Formula, Symmetry, Theory, Result
triclinic Na2GeOsO6, "P1, #1", r2SCAN, hole mass (at 20° from a) 2.6 m_e; hole mass (at 9° from b) 10 m_e
trigonal Ba2CaBi2, "P-3m1, #164", r²SCAN+rVV10, hole mass (in the ab plane) 2.0 m_e; hole mass (along c) 0.12 m_e
tetragonal Cs2HgFeBr6, "I4/mmm, #139", r²SCAN+U+rVV10, hole mass (in the ab plane) 2.4 m_e; hole mass (along c) 0.35 m_e
triclinic CuMg2IrO6, "P1, #1", r2SCAN, hole mass (at 20° from the normal to the ac plane) 1.9 m_e; hole mass (at 20° from [1−1−1]) 5.5 m_e; hole mass (at 7° from [101]) 15 m_e
monoclinic KHgPS4, "P21/m, #11", r²SCAN+rVV10, hole mass (along b) 0.58 m_e; hole mass (at 5° from a) 5.3 m_e; hole mass (at 5° from the normal to the ab plane) 11 m_e
orthorhombic CaH4C4O6, "C2221, #20", r2SCAN, hole mass (along b) 5.2 m_e; hole mass (along a) 8.6 m_e; hole mass (along c) 12 m_e
orthorhombic LaTaPt2Sn2, "Pmn21, #31", r2SCAN, hole mass (along c) 0.47 m_e; hole mass (along a) 1.2 m_e; hole mass (along b) 2.8 m_e
triclinic C15H16AgN3O3S, "P-1, #2", r²SCAN+rVV10, hole mass (along c) 2.3 m_e; hole mass (at 14° from the normal to the bc plane) 21 m_e
VO(H2PO2)2·H2O, C2/c, r²SCAN+U+rVV10, hole mass (at 6° from the normal to the bc plane) 7.3 m_e
tetragonal Ba3In2O6, "I4/mmm, #139", r2SCAN, hole mass (in the ab plane) 0.67 m_e
RbSiHSe3, C2/m, r²SCAN+rVV10, hole mass (along b) 0.77 m_e; hole mass (at 14° from the normal to the ab plane) 0.97 m_e; hole mass (at 14° from a) 1.8 m_e
α′H-Ca2SiO4, -, r2SCAN, hole mass (along a) 2.1 m_e; hole mass (along b) 2.3 m_e; hole mass (along c) 27 m_e
β-V2O5, -, r²SCAN+rVV10, hole mass (along b) 2.5 m_e; hole mass (at 29° from c) 4.0 m_e; hole mass (at 29° from the normal to the bc plane) 5.1 m_e
monoclinic LiCaInN2, "P21/c, #14", r2SCAN, hole mass (at 18° from c) 0.58 m_e; hole mass (along b) 1.5 m_e; hole mass (at 18° from the normal to the bc plane) 1.7 m_e
rhombohedral GdAlH6, "R-3m, #166", r2SCAN, hole mass (in the ab plane) 1.1 m_e; hole mass (along c) 0.62 m_e
monoclinic AgAuO2, "C2/m, #12", r²SCAN+rVV10, hole mass (along b) 0.59 m_e; hole mass (at 4° from c) 1.1 m_e; hole mass (at 4° from the normal to the bc plane) 2.8 m_e
monoclinic C8H13Br2NO4, "P21, #4", r²SCAN+rVV10, hole mass (at 26° from [101]) 8.7 m_e; hole mass (along b) 12 m_e; hole mass (along [10−1]) 27 m_e
CsCl2F, P4/mmm, r²SCAN+rVV10, hole mass (in the ab plane) 3.7 m_e; hole mass (along c) 1.7 m_e
monoclinic Pb3(IO3)2Cl4, "C2/c, #15", r2SCAN, hole mass (at 15° from a) 2.3 m_e; hole mass (along b) 2.9 m_e; hole mass (at 15° from the normal to the ab plane) 5.1 m_e
orthorhombic RaZnOS, "Cmcm, #63", r2SCAN, hole mass (along c) 0.37 m_e; hole mass (along b) 1.6 m_e; hole mass (along a) 2.6 m_e
orthorhombic TlCuPaS3, "Cmcm, #63", r2SCAN, hole mass (along a) 16 m_e
monoclinic Ba4Fe3Se10, "P21/c, #14", r²SCAN+rVV10, hole mass (along a) 0.62 m_e; hole mass (along b) 0.62 m_e; hole mass (normal to the ab plane) 20 m_e
AgIn2SbTe2, Cmc21, r²SCAN+rVV10, hole mass (along c) 0.28 m_e; hole mass (along b) 0.92 m_e; hole mass (along a) 7.8 m_e
monoclinic RhSbBr6, "C2, #5", r²SCAN+rVV10, hole mass (at 12° from [101]) 1.1 m_e; hole mass (along b) 2.4 m_e; hole mass (at 13° from [10−1]) 3.3 m_e